1. RbAu2P [P-3m1]: r2SCAN+rVV10 density 7.18 g/cm³, energy above competing phases 235 meV/atom, cohesive energy 3.18 eV/atom
2. Pb4AlSb3O13 [R3m]: r2SCAN electronic permittivity by r2SCAN 5.11
3. monoclinic Li2NiO3 (lithium nickel oxide) [C2/m]: r2SCAN density 4.24 g/cm³, energy above competing phases -81 meV/atom, cohesive energy 4.39 eV/atom
4. tetragonal Nb3CN2 [I4/mmm]: r2SCAN lowest optical phonon at the zone centre (negative if imaginary) 127.3 cm⁻¹